crystal	symmetry	functional	theoretical band gap [eV]
CaLaH5	R3m	r2SCANh	1.5